Formula  Space group  Case  Method  Remark  Result
Sr6CaZr(BO3)6  R-3  N on O's site, site 18f at 0.04 0.16 0.38  r2SCAN with HSE06 band edges  -  number of unpaired electrons in the +1 charge state 0.00; number of unpaired electrons in the 0 charge state 1; number of unpaired electrons in the -1 charge state 0.00
Ag2GeO3 (silver metagermanate)  P2_12_12_1  substitutional Ga impurity at the Ge site  r2SCAN with HSE06 band edges  further charges may be stable  number of unpaired electrons in the 0 charge state 1; number of unpaired electrons in the -1 charge state 0.00
MgSiO3  Pbca  Mg on Si's site, site 8c at 0.2 0.03 0.84  r2SCAN with HSE06 band edges  -  number of unpaired electrons in the +1 charge state 1; number of unpaired electrons in the 0 charge state 0.00; number of unpaired electrons in the -1 charge state 1; number of unpaired electrons in the -2 charge state 0.00
perovskite GaO3Y  -  vacant O site, on the 8d position, fractional coordinates 0.2, 0.55, 0.7  r2SCAN with HSE06 band edges  further charges may be stable  number of unpaired electrons in the +2 charge state 0.00; number of unpaired electrons in the +1 charge state 1; number of unpaired electrons in the 0 charge state 0.00; number of unpaired electrons in the -2 charge state 0.00